Calculated properties

La5PTe4 (space group I4/mmm) / r²SCAN+rVV10 / dip position in the reflection spectrum: 670 nm / reflectance at the local minimum of the reflection spectrum: 13 %
ScPd6Tl (space group P4/mmm) / r2SCAN / dip position in the reflection spectrum: 500 nm / reflectance at the local minimum of the reflection spectrum: 56 %
Sc2Pd2Au (space group C2/c) / r2SCAN / dip position in the reflection spectrum: 480 nm / reflectance at the local minimum of the reflection spectrum: 41 %
Y6Ag5Sn (space group Immm) / r2SCAN / dip position in the reflection spectrum: 420 nm / reflectance at the local minimum of the reflection spectrum: 35 %
Ag8Ga2Sn (space group Imm2) / r2SCAN / dip position in the reflection spectrum: 560 nm / reflectance at the local minimum of the reflection spectrum: 55 %
La2ZrRh4Ge3 (space group P-4m2) / r2SCAN / dip position in the reflection spectrum: 460 nm / reflectance at the local minimum of the reflection spectrum: 43 %
ScRu2Al (space group P4/mmm) / r2SCAN / dip position in the reflection spectrum: 530 nm / reflectance at the local minimum of the reflection spectrum: 27 %
Fe2Pd2Pt (space group Immm) / r2SCAN / dip position in the reflection spectrum: 690 nm / reflectance at the local minimum of the reflection spectrum: 57 %
Sc6RhAg5 (space group Cmmm) / r2SCAN / dip position in the reflection spectrum: 510 nm / reflectance at the local minimum of the reflection spectrum: 29 %
Ba2AgGa (space group P4/mmm) / r2SCAN / dip position in the reflection spectrum: 540 nm / reflectance at the local minimum of the reflection spectrum: 40 %
RaGa2 (space group P6/mmm) / r2SCAN / dip position in the reflection spectrum: 630 nm / reflectance at the local minimum of the reflection spectrum: 33 %
CaNi4AsP2 (space group P4/mmm) / r2SCAN / dip position in the reflection spectrum: 570 nm / reflectance at the local minimum of the reflection spectrum: 38 %